Computed values

- orthorhombic Ge₂SSe (space group Pmc2₁): rVV10 unit cell volume 190.8 Å³, number of formula units Z 2
- MgYRh (space group P-62m): r2SCAN unit cell volume 185.2 Å³, number of formula units Z 3
- tetragonal Li₂ZnTiO₄ (space group P4/nmm): r2SCAN unit cell volume 143.8 Å³, number of atoms in the cell 16
- trigonal Hf₂Ti₂AlN₃ (space group P3̄m1): PET-MAD-S 1.6 (machine-learned potential) unit cell volume (16 atoms) 199.6 Å³